First-principles data

| Formula | Symmetry | Case | Method | Remark | Result |
|---|---|---|---|---|---|
| C6H6CdN4O4 | P-1 | electrons | r2SCAN + spin-orbit coupling | The electrons are so heavy that they may hop rather than move in bands, which the calculation assumes | absolute Seebeck coefficient S(T = 600 K) at doping level N = 1e+18 cm⁻³ -730 μV/K; absolute Seebeck coefficient S(T = 600 K) at doping level N = 1e+19 cm⁻³ -532 μV/K; absolute Seebeck coefficient S(T = 600 K) at doping level N = 1e+20 cm⁻³ -333 μV/K; absolute Seebeck coefficient S(T = 600 K) at doping level N = 1e+21 cm⁻³ -128 μV/K |
| monoclinic CuAgCdSnS₂Te₂ | C2, monoclinic | - | PET-OMat-S (machine-learned potential) | - | lowest Γ-point phonon frequency excluding acoustic modes (imaginary reported as negative) 35.54 1/cm |
| Y2Ga | Pnma | (100) surface | r2SCAN+rVV10 | - | surface energy γ 1.28 J/m2 |
| rhombohedral Tl₃Bi₃PaS₈ | R3̄m, rhombohedral | - | r2SCAN+rVV10 | - | size of the spin moment per protactinium atom with spin-orbit interaction included 0.62 μ_B |
| orthorhombic Er₂Cu₂O₅ | Pna2₁, orthorhombic | (100) surface, terminated by half a plane of O, with Cu, Er, half a plane of O, O, 2 O, Er, Cu, Cu, Er, 2 O, O, 2 O, Er, Cu, Cu, Er, 2 O, O, 2 O, Er, Cu, Cu, Er, 2 O and O beneath | r2SCAN | - | outward relaxation of surface O atoms relative to the slab center -0.12 Å |
| hexagonal Na₅Co₃F₁₂ | P6̄2m, hexagonal | - | HSE06 | - | maximum absolute local magnetic moment on Co (atomic-sphere integration) 2.84 μ_B |
| Zr8C2N3 | C2/m | (110) surface, ending in 2 Zr over CN | r2SCAN | - | outward relaxation of surface Zr atoms relative to the slab center -0.18 Å |
| tetragonal CH₃NdO₇S | P4₃, tetragonal | - | r2SCAN+rVV10 | - | elastic constant C16 4.0 GPa |